When hexagonal Mg₁₃GeO₁₂ in No. 194 is calculated with r2SCAN, the unit-cell volume (52 atoms) is 515.8 Å³. When trigonal Eu₂I₃Br in No. 156 is calculated with r²SCAN+rVV10, the cell volume is 494.5 Å³ and the number of formula units Z is 2. When cubic NiCu₃ in No. 221 is calculated with PBE, the volume of the unit cell (4 atoms) is 46.60 Å³. When ZrTiW2N2 in Amm2 is calculated with optB86b-vdW, the volume of the conventional unit cell is 157.8 Å³ and the number of formula units Z is 2. We ran r2SCAN on orthorhombic Be₂IrRu₂La in No. 65 and found that its unit-cell volume (12 atoms) is 180.8 Å³. We ran r2SCAN on rhombohedral Ag₂CuPt in No. 160 and found that its unit cell volume (hexagonal axes, 12 atoms) is 183.5 Å³. When hexagonal In₂CaP₂ in No. 194 is calculated with r²SCAN+rVV10, the cell volume (Z = 2) is 245.0 Å³ and the volume per atom is 24.50 Å³. We ran rev-vdW-DF2 on cubic CdO in No. 225 and found that its cell volume V is 106.8 Å³ and its number of atoms in the cell is 8. When InB2Sb3 in Imm2 is calculated with PET-MAD-S 1.6 (machine-learned potential), the volume of the conventional unit cell (Z = 2) is 269.5 Å³ and the volume per atom is 22.46 Å³. We ran SevenNet-0 (machine-learned potential) on hexagonal InRe in No. 191 and found that its cell volume V (Z = 3) is 130.9 Å³. When orthorhombic InMnSr₂O₅ in No. 46 is calculated with r²SCAN+U, the volume of the unit cell (36 atoms) is 537.8 Å³. We ran rVV10 on monoclinic AsB₃ in No. 8 and found that its volume of the unit cell (8 atoms) is 104.0 Å³ and its volume per atom is 13.00 Å³. When CdI2-type SiS2 in P-3m1 is calculated with PET-MAD-S 1.6+D3(BJ) (machine-learned potential), the unit-cell volume (3 atoms) is 53.62 Å³. We ran r²SCAN+rVV10 on monoclinic BiLa₄TeSe₂ in No. 10 and found that its unit cell volume (8 atoms) is 251.7 Å³ and its volume per atom is 31.46 Å³. We ran r2SCAN on Ba3ZnAl4 in P63mc and found that its unit cell volume (16 atoms) is 467.8 Å³ and its volume per atom is 29.24 Å³. We ran r2SCAN on BaHg2F6 in P-6 and found that its unit cell volume (Z = 1) is 127.8 Å³. We ran SevenNet-0 (machine-learned potential) on cubic W₃Ni in No. 225 and found that its conventional cell volume (Z = 4) is 240.6 Å³ and its volume per atom is 15.03 Å³. When tetragonal Ga₄Pb₄GeS₁₂ in No. 114 is calculated with OFR2, the volume of the unit cell (42 atoms) is 982.8 Å³. When CsKPo in Pnma is calculated with r²SCAN+rVV10, the unit cell volume is 570.4 Å³ and the number of atoms in the cell is 12. When rhombohedral MnNb in No. 166 is calculated with PBE, the cell volume V (hexagonal axes, 6 atoms) is 89.48 Å³. When orthorhombic AlGaN₂ in No. 26 is calculated with PBE+D4, the volume of the unit cell (8 atoms) is 87.08 Å³ and the volume per atom is 10.88 Å³. When monoclinic FeO₂H₂F in No. 5 is calculated with r2SCAN, the cell volume V is 209.8 Å³, the number of atoms in the cell is 24 and the volume per atom is 8.740 Å³. When Ba3AlPO7 in P63mc is calculated with PBE, the cell volume V (24 atoms) is 439.0 Å³. We ran EAM (force field) on Pd in Fm-3m and found that its unit cell volume (4 atoms) is 58.88 Å³.